Simulation summary

hexagonal VB2 by PBE => volume of the unit cell (3 atoms) 23.73 Å³